Computed values

Within HSE06 hybrid DFT, Al_Si–H_i in beta-Si3N4 is found to have a total magnetic moment in charge state 0 of 0 μB and a total magnetic moment in charge state -2 of 0 μB. Within HSE06 hybrid DFT, V_In–V_O in cubic In2O3 (remark: the host may rearrange around v_In–v_O(+3)) is found to have a total magnetic moment in charge state +3 of 2 μB. Within HSE06 hybrid DFT, Ga_Si–Ti_Si in 4H-SiC (space group P63mc) is found to have a total magnetic moment in charge state 0 of 1 μB and a total magnetic moment in charge state -1 of 0 μB. Y on Al's site next to Zn on Al's site in wurtzite AlN (space group P63mc) was studied in HSE06 hybrid DFT, where its total magnetic moment in charge state +1 equals 2 μB, its total magnetic moment in charge state 0 equals 1 μB and its total magnetic moment in charge state -1 equals 0 μB. N_O–V_O in theta-Al2O3 was studied in HSE06 hybrid DFT (remark: a lower state of N_O–v_O(+2) may be missing), where its total magnetic moment in charge state +2 equals 1 μB. Within HSE06 hybrid DFT, Ba_Hf–S_O in monoclinic HfO2 (remark: Ba_Hf–S_O(+4) may not be converged) is found to have a total magnetic moment in charge state +4 of 0 μB. Al_Si–F_O in sinoite (Si2N2O) was studied in HSE06 hybrid DFT, where its total magnetic moment in charge state 0 equals 0 μB and its total magnetic moment in charge state -2 equals 0 μB. Within HSE06 hybrid DFT, V_P in InP is found to have a total magnetic moment in charge state +3 of 0 μB, a total magnetic moment in charge state +1 of 0 μB and a total magnetic moment in charge state -1 of 0 μB. Within HSE06 hybrid DFT, Se_As–Si_As in GaAs is found to have a total magnetic moment in charge state 0 of 0 μB. Ga_Zn–Sn_Zn in ZnO was studied in HSE06 hybrid DFT, where its total magnetic moment in charge state +3 equals 0 μB and its total magnetic moment in charge state +1 equals 0 μB. Within HSE06 hybrid DFT, V_W in 2H-WS2 (remark: another spin is within 0.1 eV) is found to have a total magnetic moment in charge state -2 of 2 μB. La on Hf's site in HfZrO4 (space group Pc) (an ordered alloy) was studied in HSE06 hybrid DFT (remark: the host may rearrange around La_Hf(+1)), where its total magnetic moment in charge state +1 equals 2 μB.